Simulation summary

V5ScGe5 (#12)
functional: r2SCAN meta-GGA
magnetic polarization J: 0.059 T
spin polarisation P(EF): 3 %

GaTiZr (#129)
functional: r2SCAN meta-GGA
principal EFG component Vzz at the Zr site: -3.37 ×10²¹ V/m²
ηQ(Zr): 0.00
absolute value of eQV_zz/h at the zirconium nucleus: 14.3 MHz
maximum zirconium nuclear quadrupole resonance (NQR) frequency: 4.30 MHz
principal EFG component Vzz at the Ti site: -2.78 ×10²¹ V/m²
ηQ(Ti): 0.00